We ran DFT-r2SCAN on PdGe2 (Cmce) and found that its palladium 4d density of states at the Fermi energy per eV per palladium atom is 0.22, its germanium 4s density of states at the Fermi energy per eV per germanium atom is 0.10 and its germanium 4p density of states at the Fermi energy per eV per germanium atom is 0.27. We ran DFT-r2SCAN on FeNi (Pnma, no. 62) and found that its iron 3d density of states at the Fermi energy per eV per iron atom is 0.73 and its nickel 3d density of states at the Fermi energy per eV per nickel atom is 0.53. We ran r2SCAN+rVV10 on La4Bi3 (I-43d) and found that its lanthanum 5d density of states at the Fermi energy per eV per lanthanum atom is 0.99, its lanthanum 4f density of states at the Fermi energy per eV per lanthanum atom is 0.078, its bismuth 6s density of states at the Fermi energy per eV per bismuth atom is 0.007 and its bismuth 6p density of states at the Fermi energy per eV per bismuth atom is 0.071. We ran DFT-r2SCAN on HfMgPt6 (P4/mmm, no. 123) and found that its hafnium 5d density of states at the Fermi energy per eV per hafnium atom is 0.14 and its platinum 5d density of states at the Fermi energy per eV per platinum atom is 0.79. We ran DFT-r2SCAN on AgIn3Y8 (P63mc, no. 186) and found that its yttrium 4d density of states at the Fermi energy per eV per yttrium atom is 0.95, its silver 4d density of states at the Fermi energy per eV per silver atom is 0.12, its indium 5s density of states at the Fermi energy per eV per indium atom is 0.016 and its indium 5p density of states at the Fermi energy per eV per indium atom is 0.24. When AuLa2Te4 (P21/m, no. 11) is calculated with r2SCAN+rVV10, the lanthanum 5d density of states at the Fermi energy per eV per lanthanum atom is 0.13, the lanthanum 4f density of states at the Fermi energy per eV per lanthanum atom is 0.041, the gold 5d density of states at the Fermi energy per eV per gold atom is 0.032, the tellurium 5s density of states at the Fermi energy per eV per tellurium atom is 0.005 and the tellurium 5p density of states at the Fermi energy per eV per tellurium atom is 0.098. When Pt3Sn5Y2 (Ibam, no. 72) is calculated with DFT-r2SCAN, the yttrium 4d density of states at the Fermi energy per eV per yttrium atom is 0.47, the platinum 5d density of states at the Fermi energy per eV per platinum atom is 0.19, the tin 5s density of states at the Fermi energy per eV per tin atom is 0.058 and the tin 5p density of states at the Fermi energy per eV per tin atom is 0.22. When Mg13Y5Zn5 (Cmcm, no. 63) is calculated with DFT-r2SCAN, the yttrium 4d density of states at the Fermi energy per eV per yttrium atom is 1.14 and the zinc 3d density of states at the Fermi energy per eV per zinc atom is 0.008.